{"formula": "CuMg4O5 (110) surface", "sg": "I4/mmm", "case": "8.4-Å-thick slab", "xc": "DFT (PBEsol)", "remark": "doubtful", "workfunction [eV]": 3.67}
{"formula": "W3Ti (010) surface", "sg": "Immm", "xc": "r2SCAN meta-GGA", "workfunction [eV]": 4.79}
{"formula": "CoTa2 (110) surface", "sg": "I4/mcm", "case": "terminated by Ta over 2 Co", "xc": "r2SCAN meta-GGA", "workfunction [eV]": 3.96}
{"formula": "ZnNb4Si (101) surface", "sg": "P4/mcc", "case": "5.9-Å-thick slab", "xc": "r2SCAN meta-GGA", "workfunction [eV]": 4.01}
{"formula": "Zr2Ir", "sg": "I4/mcm", "case": "(332) surface", "xc": "r2SCAN meta-GGA", "workfunction [eV]": 3.84}
{"formula": "TlPdEr (11-20) surface", "sg": "P-62m", "case": "terminated by 2 Pd (out of 3 Pd) over Er", "xc": "r2SCAN meta-GGA", "workfunction [eV]": 4.03}
{"formula": "LaIrIn2", "sg": "Cmcm", "case": "(010) surface, 5.1 Å film", "xc": "r2SCAN+SOC", "workfunction [eV]": 2.93}
{"formula": "HfFeRhGa", "sg": "F-43m", "case": "(111) surface, ending in Hf over Rh", "xc": "r2SCAN meta-GGA", "workfunction [eV]": 3.14}